Li5VO4F (space group Cm) | PBE+U | magnetic moment: 0.00 μB/formula unit
V2MoOs (space group Fm-3m) | DFT-r2SCAN | total magnetization: 0.00 μB per formula unit
GdFe2GeP (space group I4mm) | DFT-r2SCAN | net moment per formula unit: 0.00 μB
KBa2WO6 (space group P2_1/c) | DFT-r2SCAN | magnetic moment per formula unit: 1.0 μB
Fe5Co4 (space group I4/mmm) | DFT-r2SCAN | total magnetic moment: 21.5 μB per formula unit
Fe3O4 (space group Cm) | r²SCAN+U | magnetic moment: 5.00 μB per formula unit
BiFeO3 (space group Pm-3m) | DFT-r2SCAN (remark: another spin order may be lower) | magnetic moment per formula unit: 3.76 μB
Li2GaRhTi2O8 (space group P2_12_12_1) | DFT-r2SCAN | total magnetic moment: 0.00 μB per formula unit